| Crystal | Space group | System | Method | κL,a [W m⁻¹ K⁻¹] | κ_lat (b axis) [W m⁻¹ K⁻¹] | Lattice thermal conductivity along the c axis [W m⁻¹ K⁻¹] |
|---|---|---|---|---|---|---|
| Mg2V2O7 (magnesium pyrovanadate) | C2/c, no. 15 | at a temperature of 600 K | r²SCAN | 1.8 | 1.8 | 2.4 |